Computed values

| compound | symmetry | case | functional | remark | result |
|---|---|---|---|---|---|
| TaZrCrO$_6$ | P4$_2$nm | T/K = 300 | r²SCAN+U | - | phononic part of the thermal conductivity for heat flow along the crystallographic a axis 9.0 W/mK; κ$_L$ along b 9.0 W/mK; κ$_L$ along c 9.4 W/mK |
| La2Cu2I | P-6m2 | - | SCAN | - | density of states within about 0.2 eV of the Fermi energy 0.634 states/eV per atom |
| NaZn2InTe4 | I-42m | - | r²SCAN+rVV10 | - | elongation ratio of the Wulff shape 1.03; flatness of the equilibrium crystal shape 1; relative area of the most exposed facet family in the Wulff construction 52 %; Wulff-shape surface energy Σγ_hkl A$_{hkl}$/ΣA_hkl 0.35 J/m^2; formation energy of a 5 nm nanoparticle -0.482 eV/atom; degree of sphericity of the equilibrium crystal habit 0.93 |
| Al$_3$Ir$_2$Ca | P4/mmm | - | rev-vdW-DF2 | - | lowest ω$_{opt}$(Γ) (< 0 if imaginary) 77.95 cm-1 |
| CsCl-type LiPd | Pm-3m | +1% biaxial strain in the (111) plane | PET-MAD-S 1.6 (machine-learned potential) | without LO-TO splitting | maximum zone-center phonon frequency (no LO-TO splitting) 387 cm-1 |
| wadsleyite (Mg2SiO4) | Imma | (001) surface, ending in half a plane of Mg4O4 over 2 O, from the bulk band edges | r2SCAN | - | surface IP 7.34 eV |
| Sr3Sb2O | Pbam | - | r²SCAN+rVV10 | - | E_above_hull 45 meV per atom; atomisation energy per atom 4.13 eV/atom; D$_{calc}$ 5.00 g/cm³; ΔH$_f$ (incl. SOC) -1.749 eV/atom |
| distrontium copper trioxide (Sr$_2$CuO$_3$) | Immm | - | r2SCAN | without LO-TO splitting | maximum zone-center phonon frequency (no LO-TO splitting) 523 cm-1 |